r²SCAN+U run on SrMn(PO₄)₂ (C2/m, No. 12) finished: M_tot = 0.00 μB per formula unit
r²SCAN+rVV10 run on Cu₃Se₂S (Cmcm, No. 63) finished: magnetic moment per formula unit = 0.00 μB
r²SCAN run on Y₂AlGe₂ (Immm, No. 71) finished: total magnetic moment = 0.00 μB per formula unit
r²SCAN run on MnFePd₃Ni₃ (Amm2, No. 38) (remark: another spin order may be lower) finished: total spin moment = 10.38 μB/formula unit
HSE06+D3 run on Bi₄GeS₇ (P3̄m1, No. 164) finished: magnetic moment per formula unit = 0.00 μB
r²SCAN run on Nb6Mn6BeSi3BP (P3) finished: total spin moment = 0.00 μB per formula unit
r²SCAN run on LuTiB₄ (P6/mmm, No. 191) finished: net magnetic moment = 0.00 μB per formula unit
r²SCAN run on CsNaTiO₃ (Cmcm, No. 63) finished: total magnetic moment = 0.00 μB/formula unit